We ran a switching path (energies and Berry phases in r2SCAN) on trigonal ordered Mg0.5Zn0.5O in P3m1, trigonal and found that its ideal polarisation reversal field is 16.5 MV/cm.